{"compound": "AlAu3", "space_group": "Immm", "method": "r2SCAN", "bulk elastic modulus [GPa]": 135}
{"compound": "MgNb4VO12", "space_group": "P1", "method": "r2SCAN+U", "bulk elastic modulus [GPa]": 115}
{"compound": "Ga5Rh5Sb", "space_group": "P3m1", "method": "r2SCAN+rVV10", "bulk elastic modulus [GPa]": 176}
{"compound": "La2NiPdC", "space_group": "P4/mmm", "method": "r2SCAN", "bulk elastic modulus [GPa]": 98}
{"compound": "In4AuNi2", "space_group": "R-3m", "method": "r2SCAN", "bulk elastic modulus [GPa]": 92}
{"compound": "ZnNiIrBa", "space_group": "R3m", "method": "PBEsol", "bulk elastic modulus [GPa]": 79}
{"compound": "Sr2Pd12Ga7", "space_group": "P-6", "method": "r2SCAN", "bulk elastic modulus [GPa]": 122}
{"compound": "RhSbTe", "space_group": "P2_13", "method": "r2SCAN+D4", "bulk elastic modulus [GPa]": 118}